{"compound": "Co2As", "space_group": "P-62m, hexagonal", "method": "r2SCAN", "formation energy [eV/atom]": -0.01, "observed": "Co2As (phase not stated): formation enthalpy -13.5 kcal/mol, or -0.195 eV/atom (298 K)"}
{"compound": "CdTi5Nb6O26", "space_group": "P2/m, monoclinic", "method": "r2SCAN", "formation energy [eV/atom]": -2.94}
{"compound": "LiMgAl2", "space_group": "I4/mmm", "method": "r2SCAN", "formation energy [eV/atom]": -0.07}
{"compound": "NdNiGa4", "space_group": "Cmcm", "method": "r2SCAN", "formation energy [eV/atom]": -0.57}
{"compound": "Hf5Ru4Zn", "space_group": "P4/mmm, tetragonal", "method": "r2SCAN", "formation energy [eV/atom]": -0.73}
{"compound": "Ag3Br2Cl3", "space_group": "Cm, monoclinic", "method": "r2SCAN", "formation energy [eV/atom]": -0.54}
{"compound": "La2CeCuS5", "space_group": "Cmc21, orthorhombic", "method": "r2SCAN", "formation energy [eV/atom]": -2.11}
{"compound": "In2ZrSnF10", "space_group": "C2/m, monoclinic", "method": "r2SCAN", "remark": "doubtful: it includes the strain energy of another functional's geometry", "formation energy [eV/atom]": -2.89}
{"compound": "Ba4Pd5As5", "space_group": "Cmcm, orthorhombic", "method": "r2SCAN", "formation energy [eV/atom]": -1.00}
{"compound": "Hf3CPN", "space_group": "P-3m1, trigonal", "method": "r2SCAN", "formation energy [eV/atom]": -1.41}
{"compound": "Hf2Au3Ag", "space_group": "P4mm, tetragonal", "method": "LDA", "remark": "doubtful: it includes the strain energy of another functional's geometry", "formation energy [eV/atom]": -0.51}
{"compound": "ZnCd3Te4", "space_group": "I-42m, tetragonal", "method": "PBEsol", "formation energy [eV/atom]": -0.38}
{"compound": "CsBa2SnS4Cl", "space_group": "P21/c", "method": "r2SCAN+rVV10", "formation energy [eV/atom]": -1.87}
{"compound": "Ta2As2P", "space_group": "Cm, monoclinic", "method": "r2SCAN+SOC", "remark": "doubtful: it includes the strain energy of another functional's geometry", "formation energy [eV/atom]": -0.50}
{"compound": "Ca6Au2N", "space_group": "P21/c", "method": "r2SCAN", "formation energy [eV/atom]": -0.73}
{"compound": "KLaCu2B2S6", "space_group": "P1, triclinic", "method": "HSE06", "formation energy [eV/atom]": -1.02}